First-principles data

1. PbYPuO6 (P-31c): r²SCAN+U quadrupole coupling size (O) 3.17 MHz, highest NQR line (O) 0.937 MHz
2. Pd8Zn2In (C2/m): r²SCAN quadrupole coupling size (In) 80.4 MHz, highest NQR line (In) 13.0 MHz
3. Sr2Zn15In2 (R-3m): r²SCAN quadrupole coupling size (In) 136 MHz, highest NQR line (In) 22.7 MHz
4. La6 Ni1 Sb2 (No. 189): r²SCAN+rVV10 quadrupole coupling size (Sb) 26.4 MHz, highest NQR line (Sb) 7.35 MHz
5. Ag3 Ba2 Sn4 Zn1 (No. 115): r²SCAN quadrupole coupling size (Zn) 5.15 MHz, highest NQR line (Zn) 1.55 MHz
6. C₁₁H₁₅BINO₄ (No. 4): r²SCAN+rVV10 quadrupole coupling size (N) 1.11 MHz, highest NQR line (N) 1.07 MHz, field gradient Vzz (I) 107 ×10²¹ V/m², field gradient's asymmetry (I) 0.11, quadrupole coupling size (I) 1782 MHz, highest NQR line (I) 533 MHz
7. Ge3 Nb3 V2 (No. 193): r²SCAN quadrupole coupling size (V) 5.35 MHz, highest NQR line (V) 1.15 MHz, field gradient Vzz (Ge) 8.85 ×10²¹ V/m², field gradient's asymmetry (Ge) 0.43, quadrupole coupling size (Ge) 41.9 MHz, highest NQR line (Ge) 6.89 MHz
8. Al1 Ca2 In1 (No. 38): r²SCAN quadrupole coupling size (Al) 7.80 MHz, highest NQR line (Al) 2.32 MHz
9. Ba2 Bi2 Sr1 (No. 127): r²SCAN+rVV10 quadrupole coupling size (Sr) 103 MHz, highest NQR line (Sr) 17.1 MHz, field gradient Vzz (Bi) -24.6 ×10²¹ V/m², field gradient's asymmetry (Bi) 0.07, quadrupole coupling size (Bi) 251 MHz, highest NQR line (Bi) 41.9 MHz
10. SrZn3Sb3 (P63/m): r²SCAN+rVV10 quadrupole coupling size (Zn) 5.75 MHz, highest NQR line (Zn) 1.72 MHz, field gradient Vzz (Sb) 8.57 ×10²¹ V/m², field gradient's asymmetry (Sb) 0.30, quadrupole coupling size (Sb) 113 MHz, highest NQR line (Sb) 33.2 MHz
11. Cu3 Lu1 Pt2 (No. 160): r²SCAN quadrupole coupling size (Cu) 23.3 MHz, highest NQR line (Cu) 13.2 MHz
12. Cu2 Hf1 Pd9 (No. 123): r²SCAN quadrupole coupling size (Cu) 0.217 MHz, highest NQR line (Cu) 0.109 MHz
13. Cl1 Er1 Mo1 O4 (No. 12): r²SCAN quadrupole coupling size (Cl) 8.21 MHz, highest NQR line (Cl) 4.24 MHz
14. I2 S2 Sr3 (No. 12): r²SCAN+rVV10 quadrupole coupling size (I) 136 MHz, highest NQR line (I) 36.2 MHz
15. Sc3TiNb3N8 (R-3m): r²SCAN quadrupole coupling size (Ti) 7.92 MHz, highest NQR line (Ti) 1.70 MHz, field gradient Vzz (Nb) 1.88 ×10²¹ V/m², field gradient's asymmetry (Nb) 0.46, quadrupole coupling size (Nb) 14.6 MHz, highest NQR line (Nb) 2.39 MHz
16. Mn1 Sn1 Ti1 (No. 194): r²SCAN quadrupole coupling size (Mn) 24.6 MHz, highest NQR line (Mn) 7.39 MHz, field gradient Vzz (Sn) 10.8 ×10²¹ V/m², field gradient's asymmetry (Sn) 0.00
17. Ca1 F8 Li1 U1 (No. 82): r²SCAN+U quadrupole coupling size (Ca) 0.380 MHz, highest NQR line (Ca) 0.081 MHz
18. Rb2AsI5 (I4mm): r²SCAN+rVV10 quadrupole coupling size (As) 39.4 MHz, highest NQR line (As) 19.7 MHz
19. Ga4 Mg2 Sr1 (No. 71): r²SCAN quadrupole coupling size (Mg) 6.63 MHz, highest NQR line (Mg) 1.88 MHz
20. Ba3Cu2O4F2 (I4/mmm): r²SCAN+U quadrupole coupling size (O) 7.60 MHz, highest NQR line (O) 2.19 MHz, field gradient Vzz (F) -0.37 ×10²¹ V/m², field gradient's asymmetry (F) 0.00
21. Ag1 Cu1 P2 Sr2 (No. 187): r²SCAN quadrupole coupling size (Cu) 53.0 MHz, highest NQR line (Cu) 26.5 MHz, field gradient Vzz (Ag) 26.8 ×10²¹ V/m², field gradient's asymmetry (Ag) 0.00
22. Mo1 O8 S2 (No. 2): r²SCAN+U+rVV10 quadrupole coupling size (S) 9.32 MHz, highest NQR line (S) 4.75 MHz
23. Be1 Br1 H1 (No. 36): r²SCAN+rVV10 quadrupole coupling size (H) 0.105 MHz, highest NQR line (H) 0.086 MHz, field gradient Vzz (Br) -23.0 ×10²¹ V/m², field gradient's asymmetry (Br) 0.72, quadrupole coupling size (Br) 172 MHz, highest NQR line (Br) 93.2 MHz
24. NaYZnCl6 (P-31c): r²SCAN+rVV10 quadrupole coupling size (Cl) 13.3 MHz, highest NQR line (Cl) 7.22 MHz